DFT results

Task: estimate the r2SCAN+rVV10 result for triclinic C$_{18}$H$_{20}$N$_4$O$_4$ (No. 1).
Answer: number of electrons in occupied 2p states per C atom 2.7, mean energy of the filled carbon 2p states measured from the valence band edge -5.25 eV, number of electrons in occupied 1s states per H atom 0.7, mean energy of the filled hydrogen 1s states measured from the valence band edge -6.06 eV, number of electrons in occupied 2p states per O atom 4.5 and mean energy of the filled oxygen 2p states measured from the valence band edge -3.52 eV

Q: What does DFT (r2SCAN) give for orthorhombic Sc$_7$Pd$_2$Se$_2$ (No. 44)?
A: The elastic constant C$_{44}$ is 33.3 GPa, the elastic constant C$_{55}$ is 44.6 GPa and the elastic constant C$_{66}$ is 53.5 GPa.

Q: What does DFT (r2SCAN) give for tetragonal La$_2$CuZnAl$_6$ (No. 99)?
A: The ε$_1$ at 633 nm is -0.70 and the optical dielectric constant (imaginary part, 633 nm) is 30.

Q: What does DD-RSH-CAM give for monoclinic Be$_2$F$_3$I (No. 8) (+1.5% uniaxial deformation along [010])?
A: The calculated min. direct gap is 8.481 eV.

Q: What does r2SCAN+rVV10 give for monoclinic RbGa$_3$S$_5$ (No. 14)?
A: The elastic constant C$_{44}$ is 19.1 GPa, the elastic constant C$_{55}$ is 9.0 GPa, the elastic constant C$_{66}$ is 11.3 GPa, the elastic constant C$_{15}$ is 3.1 GPa, the elastic constant C$_{25}$ is -1.0 GPa and the elastic constant C$_{35}$ is 9.9 GPa.

Task: estimate the DFT (r2SCAN) result for half-Heusler ZrCoSb (F-43m).
Answer: √⟨u²⟩ per Cartesian component for Zr at 0 K 0.034 Å, √⟨u²⟩ per Cartesian component for Co at 0 K 0.038 Å and √⟨u²⟩ per Cartesian component for Sb at 0 K 0.032 Å

Q: What does DFT (r2SCAN) give for orthorhombic YNi$_4$Pt (No. 65)?
A: The interband ε$_2$ averaged over 800–2500 nm is 45.

Q: What does r2SCAN + spin-orbit coupling give for holes in orthorhombic BaAg$_2$TiS$_4$ (No. 23) (remark: The undoped crystal's own electrons and holes change the coefficient by 10 μV/K or more up to 10¹⁸ per cm³ at 600 K and up to 10¹⁹ at 900 K, and the second set's often at heavier doping and lower temperature too. Those values hang on the gap, and on giving electrons and holes the same relaxation time. r2SCAN usually makes a gap too narrow. HSE06 gives these bands a gap of 1.25 eV)?
A: The maximum S²σ/τ at room temperature is 2.6 ×10¹⁰ W/(m K² s), the maximum S²σ/τ at 600 K is 6.9 ×10¹⁰ W/(m K² s) and the maximum S²σ/τ at 900 K is 12 ×10¹⁰ W/(m K² s).